Within DFT (PBEsol), BaSrZr2O6 (P-6m2) is found to have a unit cell volume (10 atoms) of 160.1 Å³.